First-principles data

amorphous Sb17Ge5Se78 | r2SCAN+rVV10 (remark: a learned potential made the glass) | mass density: 4.64 g/cm³
orthorhombic Ra3SnO4 (Pmn2_1, orthorhombic) | r2SCAN meta-GGA | ρ: 8.17 g/cm³ | signed distance to the hull of all other phases (positive above): 70 meV atom⁻¹ | cohesive energy: 4.67 eV per atom
tetragonal CaTiN2 (P4/nmm, tetragonal) | r2SCAN meta-GGA (remark: elastically unstable) | ρ: 3.58 g/cm³
amorphous Ni80Ta9P6Al5 | r2SCAN meta-GGA (remark: a learned potential made the glass) | mass density: 9.689 g/cm³ | formation energy relative to the pure elements: -0.172 eV per atom
a-Si-P-Al-O (cation ratio Si:P:Al = 71:15:14) | r2SCAN+rVV10 (remark: a learned potential made the glass; the cells have voids) | mass density: 2.33 g/cm³
amorphous Zr36Hf26Nb23Y15 oxide | r2SCAN+rVV10 (remark: a learned potential made the glass) | mass density: 6.45 g/cm³
a-Si-Al-P-O (cation ratio Si:Al:P = 56:30:14) | r2SCAN+rVV10 (remark: a learned potential made the glass) | mass density: 2.35 g/cm³
amorphous Si83Ca17 oxide | r2SCAN+rVV10 (remark: a learned potential made the glass) | mass density: 2.41 g/cm³